Computed values

[r2SCAN+rVV10] Hf(CN2)2 (space group Pbcn), partner: Cu(001) (remark: relaxed again to a b axis 9% shorter than its try's): r2SCAN+rVV10 work of adhesion W_ad with Cu(001) = 0.74 J/m^2, r2SCAN+rVV10 wetting ratio with Cu(001) = 0.18, Cu(001) interface energy σ_int from r2SCAN+rVV10 = 1.97 J/m^2